At the r²SCAN+rVV10 level, TlV3O9 (Cc) shows a unit-cell volume (52 atoms) of 871.5 Å³.